Calculations on monoclinic Cs$_2$PbSe$_2$ in Pm, No. 6 with r2SCAN meta-GGA yield a volume of the unit cell of 218.4 Å³ and a number of atoms in the cell of 5. Calculations on orthorhombic GaAlN$_2$ in Pmn2$_1$, No. 31 with DFT-LDA yield a volume of the unit cell of 85.50 Å³ and a number of formula units Z of 2. Calculations on orthorhombic Mo$_2$Ru$_3$Ag$_2$Rh in Amm2, No. 38 with HSE06 hybrid DFT yield a volume of the unit cell of 233.9 Å³, a number of formula units Z of 2 and a volume per atom of 14.62 Å³. With vdW-DF3-opt2, we obtain for V3MoSi2 in Fmm2 a volume of the unit cell of 323.1 Å³ and a number of atoms in the cell of 24. With HSE06+D3(BJ), we obtain for trigonal TiSn$_2$Se$_6$ in P$\bar{3}$1m, No. 162 a volume of the unit cell of 212.5 Å³ and a number of atoms in the cell of 9. With GGA-PBEsol, we obtain for cubic CsSnI3 in Pm-3m a volume of the unit cell (5 atoms) of 229.1 Å³. With GGA-PBEsol, we obtain for monoclinic NaHgS in C2/m, No. 12 a volume of the unit cell of 303.6 Å³, a number of formula units Z of 4 and a volume per atom of 25.30 Å³. Calculations on hexagonal rubidium manganese tribromide (RbMnBr$_3$) in P6$_3$/mmc, No. 194 with WC (remark: not the ground state) yield a volume of the unit cell (Z = 2) of 302.4 Å³. With r2SCAN meta-GGA, we obtain for tetragonal Pt$_{10}$PbGeP$_2$ in I4/mmm, No. 139 a volume of the unit cell (28 atoms) of 445.0 Å³ and a volume per atom of 15.89 Å³. With PET-OMat-S (machine-learned potential), we obtain for cubic Ba$_3$WS$_6$ in Fm$\bar{3}$m, No. 225 a volume of the unit cell of 1183 Å³ and a number of formula units Z of 4. Calculations on ScHf2N3 in P63/mmc with r2SCAN meta-GGA yield a volume of the unit cell of 139.8 Å³, a number of atoms in the cell of 12 and a volume per atom of 11.65 Å³. Calculations on NbIrSi in F-43m with DFT-LDA yield a volume of the unit cell of 200.3 Å³, a number of atoms in the cell of 12 and a volume per atom of 16.69 Å³. Calculations on orthorhombic Ti$_6$Mn$_3$TlSn$_2$ in Cmmm, No. 65 with r2SCAN meta-GGA yield a volume of the unit cell (Z = 2) of 391.9 Å³. With rVV10, we obtain for orthorhombic V$_5$Ir in Cmmm, No. 65 a volume of the unit cell (Z = 2) of 163.7 Å³. Calculations on tetragonal IrMo$_4$Al$_5$ in P4/mmm, No. 123 with r²SCAN+rVV10 yield a volume of the unit cell of 148.6 Å³ and a number of formula units Z of 1. Calculations on TaIrRh2 in P4/mmm with TPSS yield a volume of the unit cell of 58.65 Å³ and a number of formula units Z of 1. Calculations on MgH2CdO2Cl2 in P3m1 with mBEEF yield a volume of the unit cell of 117.4 Å³, a number of formula units Z of 1 and a volume per atom of 14.68 Å³. With rev-vdW-DF2, we obtain for orthorhombic antimony(III) selenide in Pnma, No. 62 a volume of the unit cell (20 atoms) of 547.2 Å³ and a volume per atom of 27.36 Å³. With SevenNet-l3i5 (machine-learned potential), we obtain for orthorhombic Mg$_2$AgF$_5$ in Cmcm, No. 63 a volume of the unit cell of 418.6 Å³ and a number of formula units Z of 4. Calculations on Sr2Au4Al3Sn in P-4m2 with r2SCAN meta-GGA yield a volume of the unit cell (10 atoms) of 221.0 Å³. Calculations on tetragonal Hf$_3$SnO$_8$ in P$\bar{4}$m2, No. 115 with GGA-PBE yield a volume of the unit cell of 138.8 Å³ and a number of atoms in the cell of 12. With r²SCAN+U, we obtain for trigonal Sr$_4$HgMn$_2$O$_9$ in P321, No. 150 a volume of the unit cell (Z = 3) of 646.6 Å³. With MACE-MPA-0 (machine-learned potential), we obtain for hexagonal Ti$_3$Ni$_3$Ge$_2$Si in P$\bar{6}$, No. 174 a volume of the unit cell (9 atoms) of 123.9 Å³. With r²SCAN+U, we obtain for tetragonal V(OH)Br in I4$_1$md, No. 109 a volume of the unit cell (Z = 8) of 491.8 Å³ and a volume per atom of 15.37 Å³.